Calculated properties

When Ag₂Au₃Sr (No. 191) is calculated with r2SCAN, the ε″ (interband, 3 eV) is 6.6 and the ε″ (interband, 5 eV) is 4.0.
When HfZrSi2O8 (I-4m2) is calculated with r2SCAN, the α_e is 4.22, the electron polaron binding energy is 357 meV, the Fröhlich α (holes) is 4.07, the binding energy of the hole polaron is 343 meV and the averaged LO-phonon energy E_LO is 79 meV.
We ran r2SCAN on MgPdSn₂Sr (No. 129) and found that its Mg quadrupolar coupling constant C_Q (absolute value) is 2.11 MHz, its frequency of the uppermost Mg NQR line is 0.633 MHz, its principal EFG component V_zz at the Pd site is -2.91 ×10²¹ V/m², its Pd-site field-gradient asymmetry parameter is 0.00, its Pd quadrupolar coupling constant C_Q (absolute value) is 46.4 MHz and its frequency of the uppermost Pd NQR line is 13.9 MHz.
We ran G0W0+BSE on AlB₄N₅ (No. 119) and found that its binding energy E_b of the lowest-energy direct exciton is 0.381 eV and its n_BSE(589 nm) is 2.139.
When BaInGa (P4/nmm) is calculated with r2SCAN, the mean atomic volume is 30.8 Å3/atom.
We ran r2SCAN on Al₃Y₅ (No. 140) and found that its average Bader volume per Y atom is 20.6 Å³ and its average Bader volume per Al atom is 38.1 Å³.
We ran r2SCAN on Ti3NiPd3As4 (Pm) and found that its bulk modulus B is 141 GPa.
When Al₃CuLiNiY₃ (No. 190) ((0001) biaxial strain, ε_∥ = +2.4%, ε_⊥ = 0) is calculated with LDA, the mean density of states in a window of roughly ±0.4 eV centred on E_F is 0.816 states/eV per atom.
When BaGa₆La₂ (No. 191) is calculated with r2SCAN, the density of states at the Fermi level is 0.58 per eV per atom.
We ran r²SCAN+U on Fe₈GaO₁₆Zn₃ (No. 6) and found that its hole mass along the a-axis is 1.8 m_0 and its hole effective mass along the b axis is 3.2 m_0.
We ran HSE06 on Ca₃Cl₁₀Rb₄ (No. 139) and found that its calculated smallest direct gap is 6.53 eV and its calculated SOC-corrected band gap is 6.34 eV.
We ran TM on MoV₂ (No. 164) and found that its mean density of states in a window of roughly ±0.2 eV centred on E_F is 1.212 states/eV per atom and its average band velocity magnitude at E_F is 3.243 10⁵ m/s.